* LuAlO3 (space group Pnma): GGA-PBE volumetric mass density 8.12 g/cm³, ΔE vs. competing phases 25 meV/atom, cohesive energy per atom 6.65 eV/atom [measured: density = 8.34 g/cm³ (perovskite, single crystal)]
* K2BaOsO6 (space group P21/c): GGA-PBE volumetric mass density 4.84 g/cm³, cohesive energy per atom 4.74 eV/atom